First-principles data

DFT (r2SCAN) predicts that Ga$_{2}$Y$_{4}$Te [No. 122] has a mean Bader charge on yttrium atoms of 1.51 e, a mean Bader charge on gallium atoms of -2.21 e and a mean Bader charge on tellurium atoms of -1.62 e.
DFT-PBEsol predicts that TiW2MoSi8 [Pmmm] has an E$_{form}$ of -0.5 eV per atom.